Computed values

Q: What does DFT-r2SCAN give for BaHgO₂ (space group R3̄m, rhombohedral)?
A: The one-dimensional rms displacement of Ba atoms at 0 K is 0.040 Å, the one-dimensional rms displacement of Hg atoms at 0 K is 0.040 Å and the one-dimensional rms displacement of O atoms at 0 K is 0.067 Å.

Q: What does DFT-r2SCAN give for SrAu₂(001) surface (space group Imma, orthorhombic) (terminated by 2 Au over Sr)?
A: The WF is 4.10 eV.

Task: estimate the DFT-HSE06 result for NiCo3Ge3Si (space group R3).
Answer: calculated E_gap 0.00 eV

Task: estimate the r²SCAN+U result for SrCrSi4O10 (space group P4/ncc).
Answer: abs(CQ) for Cr 24.0 MHz, highest nuclear quadrupole resonance frequency of chromium 12.0 MHz, main component Vzz of the EFG tensor at Si -3.07 ×10²¹ V/m² and EFG asymmetry parameter η at the Si site 0.28